Computed values

crystal & space group & system & theory & remark & result \\
\hline
monoclinic Li₅ReO₆ & C2/m & Mo-for-Re substitution (Mo_Re) & r2SCAN with HSE06 band edges & - & (+/3+) level relative to the valence band maximum 0.92 eV; (+/3+) level's depth below the conduction band minimum 2.68 eV; (0/+) level relative to the valence band maximum 1.23 eV; (0/+) level's depth below the conduction band minimum 2.37 eV \\
orthorhombic TaCoSi & Pnma & - & r2SCAN+SOC & The undoped crystal's own electrons and holes change the coefficient by 10 μV/K or more up to 10²¹ per cm³ at 300 K, up to 10²¹ at 600 K and up to 10²¹ at 900 K, and the second set's often at heavier doping and lower temperature too. Those values, of which some even have their sign reversed, hang on the overlap, and on giving electrons and holes the same relaxation time. HSE06 gives these bands no gap & thermoelectric power of the undoped crystal at room temperature with density-of-states scattering -34 μV K⁻¹; thermoelectric power of the undoped crystal at 600 K with density-of-states scattering -39 μV K⁻¹; thermoelectric power of the undoped crystal at 900 K with density-of-states scattering -31 μV K⁻¹ \\
orthorhombic Yb₂Se₃ & Fddd & - & r2SCAN+rVV10 & - & plasma frequency 0.99 eV; Fermi-surface rms average of vF 1.15 ×10⁵ m/s; ρ·λ 94.2 ×10⁻¹⁶ Ω m²; min. plasma freq. 0.76 eV; ħω_p (max) 1.32 eV; ρ0λ along the best axis 76.1 ×10⁻¹⁶ Ω m² \\
monoclinic NiPd₂Te₄ & C2/m & - & r²SCAN & - & bulk elastic modulus 84 GPa \\